* B15 N16 P1 (space group No. 36): HSE06+D3 total magnetization per formula unit 0.00 μB
* Mg3Sc4O9 (space group C2/m): DFT (PBEsol) total magnetization per formula unit 0.00 μB
* Rh2 Si1 Sn1 (space group No. 59): r2SCAN meta-GGA total magnetization per formula unit 0.00 μB
* Ga1 N4 Ti3 (space group No. 166): r2SCAN meta-GGA total magnetization per formula unit 0.00 μB
* Ac2 O3 (space group No. 164): r2SCAN meta-GGA total magnetization per formula unit 0.00 μB
* C3 Mg1 Zr4 (space group No. 166): r2SCAN meta-GGA total magnetization per formula unit 0.00 μB
* monoclinic TaTe₂ (space group No. 12): r2SCAN+rVV10 total magnetization per formula unit 0.00 μB
* Fe1 Ni2 Pd1 (space group No. 123): r2SCAN meta-GGA total magnetization per formula unit 5.09 μB